Calculated properties

## monoclinic TiZn4Ge2SiN8 in No. 4
r2SCAN+U, scaled to measurement results
Mn²⁺ emission energy (r2SCAN+U): 2.13 eV

## LiCaLaTeO6 in Pc
r2SCAN+U, scaled to measurement results
Mn²⁺ emission energy (r2SCAN+U): 2.09 eV